Cs2PoOF4 in Cmcm by r²SCAN → conduction-band effective mass along a 1.6 m0, c-axis electron effective mass 1.6 m0, effective mass of electrons along the crystallographic b axis 4.1 m0
C3H4Cl2N4O4 in Cc by r2SCAN+rVV10 → electron effective mass at 11° from [101] 4.3 m0, electron effective mass at 9° from [10−1] 22 m0
O<sub>7</sub>Si<sub>2</sub>SnZr in C2 by r²SCAN → electron effective mass m<sub>e</sub>* at 23° from c 0.78 m0, effective mass of electrons along the crystallographic b axis 1.6 m0, electron effective mass at 4° from [101] 4.7 m0
I<sub>6</sub>InSrTl<sub>2</sub> in R3 by r2SCAN+rVV10 → in-plane electron effective mass m*<sub>ab</sub> 11 m0, c-axis electron effective mass 8.9 m0